Simulation summary

GGA-PBE gives BiAuI4 [P2/m] a unit-cell volume of 264.6 Å³ and a number of atoms in the cell of 6. vdW-DF3-opt2 predicts that defect chalcopyrite CdIn2Te4 [I-4] has a unit-cell volume (Z = 2) of 493.5 Å³. r²SCAN gives Cu2GaBSe4 [I-4] a unit-cell volume (16 atoms) of 308.3 Å³ and a volume per atom of 19.27 Å³. PBEsol+D3(BJ) predicts that MgTe [R3m] has a unit-cell volume (hexagonal axes) of 579.2 Å³, a number of atoms in the cell of 18 and a volume per atom of 32.18 Å³. GGA-PBEsol gives InBP2 [R3m] a unit-cell volume (hexagonal axes) of 214.0 Å³, a number of atoms in the cell of 12 and a volume per atom of 17.83 Å³. r²SCAN predicts that Cr9Ga2Si [P4_2/mmc] has a unit-cell volume of 308.2 Å³ and a number of formula units Z of 2. SevenNet-0+D3(BJ) (machine-learned potential) gives beta-quartz GeO2 [P6_222] a unit-cell volume (Z = 3) of 148.8 Å³. r2SCAN+U gives Ag6V2F9 [C2/c] a unit-cell volume (Z = 4) of 954.0 Å³.